{"formula": "K2Na2PoTe", "sg": "P4/nmm", "xc": "HSE06", "unit cell volume [Å³]": 436.5, "number of formula units Z": 2}
{"formula": "Al2Se3", "sg": "R-3c", "xc": "r2SCAN", "cell volume V (hexagonal axes, 30 atoms) [Å³]": 614.4, "volume per atom [Å³]": 20.48}
{"formula": "LaAuZn", "sg": "P63/mmc", "xc": "PBE", "unit cell volume [Å³]": 141.8, "number of atoms in the cell": 6}
{"formula": "AuInTe2", "sg": "R3m", "xc": "PBEsol+D3(BJ)", "unit cell volume (hexagonal axes, Z = 3) [Å³]": 378.4}
{"formula": "TaP", "sg": "I41md", "xc": "WC", "volume of the unit cell (Z = 4) [Å³]": 124.4, "volume per atom [Å³]": 15.55}
{"formula": "sulvanite Cu3VS4", "sg": "P-43m", "xc": "revTPSS", "unit cell volume [Å³]": 154.7, "number of formula units Z": 1}
{"formula": "TaW3Ni2", "sg": "Fmm2", "xc": "BEEF-vdW", "volume of the unit cell [Å³]": 352.8, "number of formula units Z": 4}
{"formula": "Zn3PdAg", "sg": "C2/c", "xc": "r2SCAN", "unit cell volume [Å³]": 293.9, "number of atoms in the cell": 20, "volume per atom [Å³]": 14.69}
{"formula": "LiEr2(SO4)2F3", "sg": "Pbcn", "xc": "r2SCAN", "unit cell volume [Å³]": 746.2, "number of atoms in the cell": 64}
{"formula": "hexagonal BaBr2", "xc": "PBE", "cell volume V (Z = 3) [Å³]": 313.7}
{"formula": "NbBO4", "sg": "I41/amd", "xc": "r2SCAN+rVV10", "unit-cell volume (Z = 4) [Å³]": 211.9}
{"formula": "TiWC", "sg": "P3m1", "xc": "r2SCAN", "unit-cell volume [Å³]": 37.38, "number of formula units Z": 1, "volume per atom [Å³]": 12.46}
{"formula": "LaMnTiPb2", "sg": "I-4m2", "xc": "PBEsol", "remark": "not the ground state; doubtful", "unit cell volume [Å³]": 239.7, "number of formula units Z": 2, "volume per atom [Å³]": 23.97}
{"formula": "SnSi5", "sg": "P3m1", "xc": "PBEsol", "unit cell volume (Z = 1) [Å³]": 133.1}
{"formula": "BeCd4S4Se", "sg": "R3m", "xc": "MACE-MPA-0 (machine-learned potential)", "volume of the conventional unit cell (hexagonal axes) [Å³]": 738.1, "number of formula units Z": 3}
{"formula": "AuBiS", "sg": "P1", "xc": "r2SCAN+D3(BJ)-ATM", "unit cell volume (Z = 2) [Å³]": 161.3}